DFT results

Crystal & Symmetry & System & Theory & Remark & Result & experiment \\
\hline
Al2VO5 & Cmcm & - & r²SCAN+U, with HSE06's ε∞ & - & ω_max(Γ) with LO–TO splitting 945 cm⁻¹ & - \\
PtB2S4O16 & #2 & - & HSE06 hybrid DFT & - & electronic dielectric constant 2.57; optical index n 1.60; optical anisotropy Δn 0.135; normal-incidence reflectance below the band gap 0.053; electronic dipole polarizability 23.2 Å³ per formula unit & - \\
cubic lead titanate(100) & - & - & r2SCAN meta-GGA & - & surface ionization potential 5.60 eV & PbTiO3 (P4mm): surface ionisation energy 6.9 eV (valence band maximum relative to vacuum) \\
InGaZnO4 & P2/m & Mg on Zn's site next to interstitial F, an ordered alloy & HSE06 hybrid DFT & Mg_Zn–F_i can rearrange into a lower defect; shallow levels aren't counted & highest stable q 2 e; q_min (most negative stable charge) -1 e & - \\
In5P3As2 & I-4m2 & - & r2SCAN meta-GGA & - & lattice parameter a 4.235 Å; lattice constant c 29.90 Å; density 5.060 g/cm³; ⟨d_NN⟩ 2.581 Å & - \\
film of Ba2OTe (001) on AlInP2 (001) [zincblende (100)] & - & - & r²SCAN+rVV10 with HSE06 band edges & - & valence band lineup (Ba2OTe measured from AlInP2) -0.47 eV; conduction band lineup (Ba2OTe measured from AlInP2) -0.24 eV & - \\
rock-salt magnesium selenide & - & Tb on the Mg site, in the growth that favours it most & r²SCAN with HSE06 band edges & further charges may be stable & energy of defect formation with the Fermi level at the gap centre -0.67 eV & - \\
bismuth manganite (BiMnO3) & #14 & - & r²SCAN+U & - & O 2p orbital occupancy per atom 5.0; occupied O 2p band center relative to the valence band maximum -3.84 eV & - \\
RbKCu2C4 & Pmmm & 2 + 2 superlattice & DFT (PBEsol) & - & CBM effective mass 0.40 m_0 & - \\
amorphous Si51Ca49 oxynitride with 39% N & - & - & r²SCAN+rVV10 & a learned potential made the glass & high-frequency relative permittivity (ε_∞) 3.34; ε_s 11.7 & - \\
SrMnSn2Br8 & #10 & - & HSE06 hybrid DFT & - & calculated direct gap E_g^dir 3.21 eV; calculated SOC-corrected band gap 3.11 eV & - \\
YSe (100)/YP (100) interface & - & - & r²SCAN+rVV10 & - & work of separation per unit area 1.84 J m⁻²; shortest nearest-neighbor distance across the interface 2.76 Å; Φ(YSe) − Φ(YP) -1.34 eV & - \\